formula & symmetry & case & theory & result \\
\hline
SnC$_2$N$_2$Se$_2$ & P-1, No. 2 & - & HISS & calculated VBM–CBM gap 3.11 eV \\
La6Ge2Te3S & C2/m & - & HSE06 & calculated VBM–CBM gap 0.00 eV \\
C16H19NO3 & P-1 & - & r2SCAN+rVV10 shifted to the HSE06 gap & n(0) 1.69; high-frequency relative permittivity 2.84; real part of the complex refractive index at 589 nm 1.71; static electronic birefringence 0.180; Δn at 589 nm 0.202; Abbe number V$_d$ 35 \\
(101)-oriented HfCoSi$_3$ surface & Cmmm, No. 65 & treated as non-magnetic & r2SCAN & vacuum work function 4.30 eV \\
LiSr8 & I4/mmm & - & r2SCAN & Li quadrupolar asymmetry parameter η$_Q$ 0.00 \\
AgInTe2O8 & C2/m & +1.5% biaxial strain in the (001) plane & r2SCAN & calculated minimum vertical band gap 0.469 eV \\
BaPdGe & P213 & neutral Pd vacancy, Pd-rich & r2SCAN & defect formation energy without geometry optimisation 2.13 eV; net moment change 0.0 μB \\
RbTiSe$_2$ & - & (001)-oriented film, thickness: approx. 8 Å, indexing: ordered cell, substitution: S for outermost Se & LDA & valence band maximum below the vacuum level 3.84 eV \\